Computed values

Q: What does r2SCAN+rVV10 give for Cs4GeSe4 (P42/nmc)?
A: The Se 4p-band center vs. VBM (occupied states) is -1.05 eV.

Task: estimate the r2SCAN+rVV10 result for InTe (P-6m2).
Answer: Te 5p-band center vs. VBM (occupied states) -2.80 eV

Q: What does DFT (r2SCAN) give for Ag3SbS4 (I-42m)?
A: The S 3p-band center vs. VBM (occupied states) is -3.13 eV.

Task: estimate the r2SCAN+rVV10 result for Bi3AsS3 (P21/m).
Answer: As 4p-band center vs. VBM (occupied states) -2.32 eV, electron occupation of the 3p subshell per sulfur atom 4.6 and S 3p-band center vs. VBM (occupied states) -2.54 eV